DFT results

Within r2SCAN+rVV10, Ni2CuAl2 (P3m1) is found to have a unit cell volume of 130.2 Å³ and a number of atoms in the cell of 10.
Within DFT-PBE, Ge3SnTe4 (P4/mmm) is found to have a unit cell volume of 229.3 Å³, a number of formula units Z of 1 and a volume per atom of 28.66 Å³.